Calculated properties

At the r²SCAN+U level, NaLi2TiCl6 (P1) shows a nearest-neighbour bond length d(Ti–Cl) of 2.43 Å, a nearest-neighbour bond length d(Li–Cl) of 2.46 Å and a nearest-neighbour bond length d(Na–Cl) of 2.69 Å.

According to DFT (r2SCAN), CaGeSi (P2/m) has a nearest-neighbour spacing d(Si–Si) of 2.41 Å, a nearest-neighbour bond length d(Ge–Si) of 2.48 Å and a nearest-neighbour bond length d(Ca–Ge) of 3.07 Å.

According to r²SCAN+rVV10, FrSm2CuS4 (Cmcm) has a nearest-neighbour bond length d(Cu–S) of 2.34 Å, a nearest-neighbour bond length d(Sm–S) of 2.74 Å and a nearest-neighbour bond length d(Fr–S) of 3.39 Å.

At the DFT (r2SCAN) level, Ca6VN5 (P63/mcm) shows a nearest-neighbour bond length d(V–N) of 1.80 Å and a nearest-neighbour bond length d(Ca–N) of 2.40 Å.

At the DFT (r2SCAN) level, AgCu2MnS4 (I-42m) shows a nearest-neighbour bond length d(Mn–S) of 2.23 Å, a nearest-neighbour bond length d(Cu–S) of 2.26 Å and a nearest-neighbour bond length d(Ag–S) of 2.51 Å.

At the r²SCAN+rVV10 level, AuCdCsTe2 (Cmme) shows a nearest-neighbour bond length d(Au–Te) of 2.58 Å, a nearest-neighbour bond length d(Cd–Te) of 2.87 Å and a nearest-neighbour bond length d(Cs–Te) of 3.97 Å.

According to DFT (r2SCAN), InLa2Zn2 (P4/mbm) has a nearest-neighbour spacing d(Zn–Zn) of 2.55 Å, a nearest-neighbour bond length d(Zn–In) of 2.90 Å and a nearest-neighbour bond length d(La–Zn) of 3.17 Å.

According to r²SCAN+U, Cs2NpBr4Cl2 (C2/m) has a nearest-neighbour bond length d(Np–Cl) of 2.60 Å, a nearest-neighbour bond length d(Np–Br) of 2.78 Å and a nearest-neighbour bond length d(Cs–Cl) of 3.80 Å.